DFT results

Q: What does r²SCAN+rVV10 with HSE06 band edges give for Te_i in ordered Cd0.75Zn0.25Te (I-42m)?
A: The ZPL energy for electron capture by the +1 charge state is 1.39 eV, the E_rel (e⁻ capture at q = +1) is 0.18 eV, the average phonon energy ⟨ħω⟩ for electron trapping at a defect of charge +1 is 15 meV, the Huang–Rhys factor (lower bound) for electron capture in the +1 charge state is 11.5, the classical energy barrier to non-radiative electron capture by the defect in charge state +1 is 2.09 eV and the peak photon energy emitted if electron capture by the +1 charge state is radiative is 1.22 eV.

Task: estimate the r²SCAN with HSE06 band edges result for Sr on Cs's site in Cs2ZrF6 (P-3m1) (remark: further charges may be stable).
Answer: no-phonon line energy for hole trapping by the defect in charge state 0 7.12 eV, reorganization energy for hole capture by the q = 0 defect 1.63 eV, mean phonon energy of the q → q + 1 hole-capture transition with q = 0 48 meV, classical activation barrier to radiationless hole capture at a centre of charge 0 4.63 eV, PL peak position for radiative hole capture by the 0 charge state 5.49 eV and full width at half maximum of the emission band at 300 K for hole capture at charge 0 0.77 eV

Q: What does r²SCAN+rVV10 with HSE06 band edges give for H vacancy in SnHPO4 (P21/c) (remark: further charges may be stable)?
A: The ZPL energy for electron capture by the 0 charge state is 3.29 eV, the E_rel (e⁻ capture at q = 0) is 1.57 eV, the average phonon energy ⟨ħω⟩ for electron trapping at a defect of charge 0 is 75 meV, the classical energy barrier to non-radiative electron capture by the defect in charge state 0 is 0.47 eV, the peak photon energy emitted if electron capture by the 0 charge state is radiative is 1.72 eV and the spectral width of the emission at T = 300 K (e⁻ capture, initial q = 0) is 0.85 eV.

Task: estimate the DD-RSH-CAM result for K_Ga in ZB gallium arsenide (remark: further charges may be stable).
Answer: ZPL energy for electron capture by the 0 charge state 0.82 eV and average phonon energy ⟨ħω⟩ for electron trapping at a defect of charge 0 19 meV

Task: estimate the r²SCAN+rVV10 with HSE06 band edges result for H_i in 2H-tungsten disulfide (P63/mmc).
Answer: no-phonon line energy for hole trapping by the defect in charge state 0 1.01 eV, reorganization energy for hole capture by the q = 0 defect 0.42 eV, mean phonon energy of the q → q + 1 hole-capture transition with q = 0 47 meV, classical activation barrier to radiationless hole capture at a centre of charge 0 0.21 eV, PL peak position for radiative hole capture by the 0 charge state 0.60 eV and full width at half maximum of the emission band at 300 K for hole capture at charge 0 0.39 eV

Task: estimate the HSE result for Cr_Mg in ordered Mg0.125Zn0.875Se (F-43m).
Answer: ZPL energy for electron capture by the +1 charge state 1.92 eV, E_rel (e⁻ capture at q = +1) 0.33 eV, average phonon energy ⟨ħω⟩ for electron trapping at a defect of charge +1 25 meV, Huang–Rhys factor (lower bound) for electron capture in the +1 charge state 13.1, classical energy barrier to non-radiative electron capture by the defect in charge state +1 1.90 eV and peak photon energy emitted if electron capture by the +1 charge state is radiative 1.59 eV

Q: What does r²SCAN with HSE06 band edges give for V_O in calcite-type zinc carbonate?
A: The ZPL energy for electron capture by the +1 charge state is 3.37 eV, the E_rel (e⁻ capture at q = +1) is 1.73 eV, the average phonon energy ⟨ħω⟩ for electron trapping at a defect of charge +1 is 93 meV, the classical energy barrier to non-radiative electron capture by the defect in charge state +1 is 0.39 eV, the peak photon energy emitted if electron capture by the +1 charge state is radiative is 1.64 eV and the spectral width of the emission at T = 300 K (e⁻ capture, initial q = +1) is 0.97 eV.

Q: What does r²SCAN+rVV10 with HSE06 band edges give for Si on Al's site in AgAlTeSe (I212121)?
A: The no-phonon line energy for hole trapping by the defect in charge state -1 is 1.61 eV, the reorganization energy for hole capture by the q = -1 defect is 0.69 eV, the PL peak position for radiative hole capture by the -1 charge state is 0.92 eV and the full width at half maximum of the emission band at 300 K for hole capture at charge -1 is 0.45 eV.

Task: estimate the DD-RSH-CAM result for Ta_Zn in zinc-blende ZnTe.
Answer: no-phonon line energy for hole trapping by the defect in charge state 0 1.83 eV, reorganization energy for hole capture by the q = 0 defect 0.26 eV, mean phonon energy of the q → q + 1 hole-capture transition with q = 0 16 meV, Huang–Rhys factor (lower bound) for hole capture in the 0 charge state 16.7, classical activation barrier to radiationless hole capture at a centre of charge 0 2.33 eV and PL peak position for radiative hole capture by the 0 charge state 1.57 eV

Task: estimate the r²SCAN with HSE06 band edges result for Sn_i in KTP-type KSnO(PO4) (remark: further charges may be stable).
Answer: ZPL energy for electron capture by the +3 charge state 4.85 eV, E_rel (e⁻ capture at q = +3) 1.31 eV, peak photon energy emitted if electron capture by the +3 charge state is radiative 3.55 eV and spectral width of the emission at T = 300 K (e⁻ capture, initial q = +3) 0.73 eV

Q: What does r²SCAN with HSE06 band edges give for Sr_Ba in Ba2SrWO6 (R-3)?
A: The ZPL energy for electron capture by the +2 charge state is 3.38 eV.

Task: estimate the r²SCAN with HSE06 band edges result for Ga_Ge in tetragonal germanium dioxide (remark: further charges may be stable).
Answer: ZPL energy for electron capture by the 0 charge state 3.08 eV, E_rel (e⁻ capture at q = 0) 1.02 eV, average phonon energy ⟨ħω⟩ for electron trapping at a defect of charge 0 64 meV, Huang–Rhys factor (lower bound) for electron capture in the 0 charge state 16.0, classical energy barrier to non-radiative electron capture by the defect in charge state 0 1.03 eV and peak photon energy emitted if electron capture by the 0 charge state is radiative 2.05 eV

Task: estimate the r²SCAN with HSE06 band edges result for C on O's site in AlSiO3 (P-31m).
Answer: ZPL energy for electron capture by the 0 charge state 4.37 eV and average phonon energy ⟨ħω⟩ for electron trapping at a defect of charge 0 71 meV

Q: What does r²SCAN with HSE06 band edges give for N_i in spinel tin nitride (Fd-3m) (remark: further charges may be stable)?
A: The ZPL energy for electron capture by the +3 charge state is 0.86 eV and the E_rel (e⁻ capture at q = +3) is 1.13 eV.

Task: estimate the r²SCAN+rVV10 with HSE06 band edges result for Al on Te's site in BaAl2Te4 (P4/nbm) (remark: further charges may be stable).
Answer: no-phonon line energy for hole trapping by the defect in charge state 0 1.32 eV, reorganization energy for hole capture by the q = 0 defect 0.58 eV, mean phonon energy of the q → q + 1 hole-capture transition with q = 0 19 meV, Huang–Rhys factor (lower bound) for hole capture in the 0 charge state 30.8, classical activation barrier to radiationless hole capture at a centre of charge 0 0.24 eV and PL peak position for radiative hole capture by the 0 charge state 0.74 eV

Task: estimate the r²SCAN with HSE06 band edges result for Ge vacancy in ZrGeO4 (I41/a).
Answer: ZPL energy for electron capture by the -2 charge state 3.12 eV and classical energy barrier to non-radiative electron capture by the defect in charge state -2 0.00 eV

Task: estimate the r²SCAN with HSE06 band edges result for V_N in SrSiN2 (P21/c) (Wyckoff 4e, x = 0.29, y = 0.09, z = 0.92).
Answer: no-phonon line energy for hole trapping by the defect in charge state 0 3.09 eV, reorganization energy for hole capture by the q = 0 defect 1.09 eV, mean phonon energy of the q → q + 1 hole-capture transition with q = 0 57 meV, Huang–Rhys factor (lower bound) for hole capture in the 0 charge state 19.2, classical activation barrier to radiationless hole capture at a centre of charge 0 0.92 eV and PL peak position for radiative hole capture by the 0 charge state 2.00 eV

Task: estimate the r²SCAN+rVV10 with HSE06 band edges result for V_Si in SiSe2 (silicon diselenide) (P21/c) (Wyckoff 4e, x = 0.36, y = 0.2, z = 0.36) (remark: further charges may be stable).
Answer: ZPL energy for electron capture by the 0 charge state 1.64 eV, E_rel (e⁻ capture at q = 0) 1.12 eV, average phonon energy ⟨ħω⟩ for electron trapping at a defect of charge 0 24 meV and classical energy barrier to non-radiative electron capture by the defect in charge state 0 0.06 eV

Q: What does r²SCAN with HSE06 band edges give for La_Ga in orthorhombic lanthanum gallate (Pnma)?
A: The ZPL energy for electron capture by the +1 charge state is 4.47 eV, the E_rel (e⁻ capture at q = +1) is 1.40 eV, the average phonon energy ⟨ħω⟩ for electron trapping at a defect of charge +1 is 57 meV, the Huang–Rhys factor (lower bound) for electron capture in the +1 charge state is 24.7, the classical energy barrier to non-radiative electron capture by the defect in charge state +1 is 1.67 eV and the peak photon energy emitted if electron capture by the +1 charge state is radiative is 3.06 eV.

Task: estimate the r²SCAN+rVV10 with HSE06 band edges result for V_S in B1 lead sulfide (remark: further charges may be stable).
Answer: no-phonon line energy for hole trapping by the defect in charge state 0 0.63 eV and mean phonon energy of the q → q + 1 hole-capture transition with q = 0 12 meV

Task: estimate the r²SCAN with HSE06 band edges result for Te_i in BaTe4O9 (C2/c) (remark: further charges may be stable).
Answer: ZPL energy for electron capture by the +1 charge state 2.56 eV, E_rel (e⁻ capture at q = +1) 0.66 eV, average phonon energy ⟨ħω⟩ for electron trapping at a defect of charge +1 58 meV, Huang–Rhys factor (lower bound) for electron capture in the +1 charge state 11.4, classical energy barrier to non-radiative electron capture by the defect in charge state +1 1.37 eV and peak photon energy emitted if electron capture by the +1 charge state is radiative 1.90 eV

Task: estimate the r²SCAN with HSE06 band edges result for F_Se in CuBSeS (Cc).
Answer: no-phonon line energy for hole trapping by the defect in charge state 0 1.35 eV, reorganization energy for hole capture by the q = 0 defect 0.36 eV, mean phonon energy of the q → q + 1 hole-capture transition with q = 0 50 meV, Huang–Rhys factor (lower bound) for hole capture in the 0 charge state 7.2, classical activation barrier to radiationless hole capture at a centre of charge 0 0.67 eV and PL peak position for radiative hole capture by the 0 charge state 0.99 eV

Q: What does r²SCAN+rVV10 with HSE06 band edges give for Zn_P in Sr2ZnP2 (Cmc21) (on the 4a site, fractional coordinates 0, 0.17, 0.72) (remark: further charges may be stable)?
A: The ZPL energy for electron capture by the +1 charge state is 0.91 eV, the E_rel (e⁻ capture at q = +1) is 0.36 eV, the average phonon energy ⟨ħω⟩ for electron trapping at a defect of charge +1 is 16 meV, the Huang–Rhys factor (lower bound) for electron capture in the +1 charge state is 22.2, the classical energy barrier to non-radiative electron capture by the defect in charge state +1 is 0.22 eV and the peak photon energy emitted if electron capture by the +1 charge state is radiative is 0.56 eV.

Q: What does r²SCAN with HSE06 band edges give for Ho_Ga in ordered Ga0.25Al0.75N (Pm)?
A: The ZPL energy for electron capture by the +1 charge state is 4.55 eV, the E_rel (e⁻ capture at q = +1) is 0.58 eV, the average phonon energy ⟨ħω⟩ for electron trapping at a defect of charge +1 is 66 meV, the Huang–Rhys factor (lower bound) for electron capture in the +1 charge state is 8.7, the classical energy barrier to non-radiative electron capture by the defect in charge state +1 is 6.88 eV and the peak photon energy emitted if electron capture by the +1 charge state is radiative is 3.98 eV.